{"compound": "Ba2Mg3Cd", "space_group": "P63/mmc", "method": "r2SCAN", "barium 5d density of states at the Fermi energy per eV per barium atom": 1.28, "cadmium 4d density of states at the Fermi energy per eV per cadmium atom": 0.007}